First-principles data

Au$_2$USi$_2$ (#129) by DFT (r2SCAN) (remark: not the ground state) → volume of the conventional unit cell (Z = 2) 188.4 Å³